First-principles data

SmLiSe2 (R-3m)
functional: MVS
remark: other calculations of this phase find no net moment
net magnetic moment: 5.00 μB/formula unit

VZrGe (I4/mmm)
functional: DFT-PBE
total spin moment: 0.00 μB/formula unit

V2TaN2 (P6_3/mmc)
functional: DFT-r2SCAN
net moment: 0.00 μB per formula unit

LiRuBr4 (I-4)
functional: AM05
remark: doubtful: a missing or small moment may come from starting with too little spin, or none; another spin order may be lower
total spin moment: 1.00 μB per formula unit

monoclinic CuF2
functional: DFT (LDA)
remark: in its own antiferromagnetic order
net moment: 0.00 μB/formula unit

Mo2Ta7RbN10 (P-6m2)
functional: r2SCAN+rVV10
total spin moment: 0.00 μB per formula unit

AlFe8Ta2Ti (P3m1)
functional: DFT-r2SCAN
magnetic moment per formula unit: 15.09 μB

NbZr2SrN5 (P-1)
functional: DFT-r2SCAN
magnetic moment: 0.00 μB/formula unit